r²SCAN run on Ta3AlC2 in P63/mmc finished: isobaric heat capacity at 300 K = 118.2 J/(mol K), mass-specific heat capacity at 300 K = 0.199 kJ/(kg K), electronic specific heat C_el = 0.6 J/(mol K)
r²SCAN run on Ba2Co5Ge4 in C2/m finished: energy above the ground-state hull = 76 meV per atom, atomisation energy per atom = 4.20 eV atom⁻¹, D(E_F) = 0.46 per eV per atom, Sommerfeld constant without mass enhancement = 12.0 mJ/(mol K²), D_calc = 6.68 g/cm3
r²SCAN run on TaIrCuAl in F-43m finished: lowest ω_opt(Γ) (< 0 if imaginary) = 104.3 cm^-1, coefficient of linear expansion at 300 K averaged over the three principal axes = 9.684 ×10⁻⁶ K⁻¹, mode-averaged Grüneisen parameter at T = 300 K = 2.464, isobaric heat capacity at 300 K = 95.64 J/(mol K), entropy at 298.15 K = 143.68 J/(mol K)
self-consistent phonons (a learned potential corrected by r2SCAN, on DFT's structure as the potential relaxed it when warm) run on LiFe7Co16Sn7P in F-43m, temperature: 300 finished: vibrational entropy at 300 K by SCPH in a potential corrected to r2SCAN = 912 J/(mol K), onset temperature of phonon stability (SCPH, ML potential corrected to r²SCAN) = 0.0 K, lattice anharmonicity σ at 300 K (SCPH with an r²SCAN-corrected force field, zero-point effects omitted) = 0.16
PBEsol+DMFT run on RuBi2O6 in C2/m finished: Sommerfeld parameter γ = 6.075 mJ/(mol K²)
r²SCAN run on Cu2CdMnS4 in I-42m finished: energy above the ground-state hull = 38 meV per atom, atomisation energy per atom = 3.58 eV atom⁻¹, D(E_F) = 0.36 per eV per atom, Sommerfeld constant without mass enhancement = 6.80 mJ/(mol K²), D_calc = 4.44 g/cm3
r²SCAN run on Ta4W2Al3C3 in C2/c finished: energy above the ground-state hull = 87 meV per atom, atomisation energy per atom = 7.19 eV atom⁻¹, D(E_F) = 0.30 per eV per atom, Sommerfeld constant without mass enhancement = 8.4 mJ/(mol K²), D_calc = 12.07 g/cm3, formation enthalpy with spin-orbit coupling = -0.399 eV atom⁻¹
r²SCAN run on TbPtIn in P-62m (remark: 4f levels left out) finished: energy above the ground-state hull = 0.0 meV per atom, D(E_F) = 0.81 per eV per atom, Sommerfeld constant without mass enhancement = 5.73 mJ/(mol K²), D_calc = 11.96 g/cm3, formation enthalpy with spin-orbit coupling = -1.131 eV atom⁻¹
r2SCAN+U run on Sr4CrMoO8 in C2/m finished: isochoric molar heat capacity at 50 K = 50 J/(mol K), isochoric molar heat capacity at 100 K = 136 J/(mol K), isochoric molar heat capacity at 200 K = 238 J/(mol K), isochoric molar heat capacity at 298 K = 284 J/(mol K), isochoric molar heat capacity at 600 K = 329 J/(mol K), isochoric molar heat capacity at 1000 K = 342 J/(mol K)
r²SCAN run on Y5Pd2Pt in I4/mcm finished: energy above the ground-state hull = 53 meV per atom, atomisation energy per atom = 5.10 eV atom⁻¹, D(E_F) = 1.01 per eV per atom, Sommerfeld constant without mass enhancement = 19.04 mJ/(mol K²), D_calc = 7.23 g/cm3, formation enthalpy with spin-orbit coupling = -0.784 eV atom⁻¹
PBEsol+DMFT run on Mg2FeTaN4 in P2/m (remark: not the ground state) finished: Sommerfeld parameter γ = 73.216 mJ/(mol K²)
PBEsol+DMFT run on ruthenium monocarbide (RuC) in Immm finished: Sommerfeld parameter γ = 2.674 mJ/(mol K²)
PBEsol+DMFT run on RuRhAl in Cmcm finished: Sommerfeld parameter γ = 9.300 mJ/(mol K²)
PBEsol+DMFT run on Mo2RuNiSi2 in F-43m finished: Sommerfeld parameter γ = 23.718 mJ/(mol K²)
r²SCAN run on Au2ZnSn in P21/m finished: energy above the ground-state hull = 60 meV per atom, atomisation energy per atom = 3.02 eV atom⁻¹, D(E_F) = 0.33 per eV per atom, Sommerfeld constant without mass enhancement = 3.08 mJ/(mol K²), D_calc = 12.48 g/cm3, formation enthalpy with spin-orbit coupling = -0.123 eV atom⁻¹
r²SCAN run on ZrCuGa5 in P4/mmm finished: energy above the ground-state hull = 81 meV per atom, atomisation energy per atom = 3.66 eV atom⁻¹, D(E_F) = 0.35 per eV per atom, Sommerfeld constant without mass enhancement = 5.67 mJ/(mol K²), D_calc = 7.15 g/cm3